First-principles data

hexagonal divanadium nitride; phonons alone in r2SCAN, at 300 K; r2SCAN electron mean free path at 300 K, including any spin-orbit correction 3.7 nm; r2SCAN electron-phonon resistivity at 300 K, SOC-corrected where applicable 37.14 micro-ohm cm
β-MoNi$_{4}$; phonons alone in r2SCAN, at 300 K; r2SCAN electron mean free path at 300 K, including any spin-orbit correction 3.8 nm; r2SCAN electron-phonon resistivity at 300 K, SOC-corrected where applicable 33.51 micro-ohm cm
Ta$_{3}$Mo (Fm-3m); the Boltzmann equation for a metal (on r2SCAN's electron-phonon coupling, with PBEsol's spin-orbit correction); r2SCAN electron mean free path at 300 K, including any spin-orbit correction 4.8 nm; ρ$_{ph}$(300 K) 11.76 micro-ohm cm; ρ(300 K) for 8 nm × 8 nm wire (r2SCAN, SOC-corrected where applicable) 18.0 micro-ohm cm; electron transport relaxation time τ$_{tr}$ at 300 K (Drude model, r2SCAN, incl. any SOC correction) 6.3 fs; r2SCAN electrical resistivity anisotropy ratio (max/min, including any SOC correction) 1.00; phonon-limited resistivity at 300 K along the most conductive direction (r2SCAN, with any spin-orbit correction) 11.76 micro-ohm cm
Ba$_{5}$YO$_{6}$ (C2/m); phonons alone in r2SCAN, at 300 K; r2SCAN electron mean free path at 300 K, including any spin-orbit correction 7.5 nm; ρ$_{ph}$(300 K) 57.92 micro-ohm cm
Na$_{2}$Ca$_{2}$N (P-3m1); phonons alone in r2SCAN, at 300 K; r2SCAN electron mean free path at 300 K, including any spin-orbit correction 37.2 nm; r2SCAN electron-phonon resistivity at 300 K, SOC-corrected where applicable 6.04 micro-ohm cm